LuHfNbO6 in P1 by DFT-r2SCAN => net magnetic moment μ 0.0 μ_B/atom
Rb3Sn2O3Br in P-3m1 by r²SCAN+rVV10 => net magnetic moment μ 0.0 μ_B/atom
NaAsTe2 in C2/c by DFT-r2SCAN => net magnetic moment μ 0.0 μ_B/atom
RbAuF2 in I4/mcm by DFT-r2SCAN => net magnetic moment μ 0.0 μ_B/atom